First-principles data

formula	symmetry	method	ideal switching field [MV/cm]
TiO(OH)2	Amm2	a switching path (energies and Berry phases in r²SCAN+rVV10)	15.3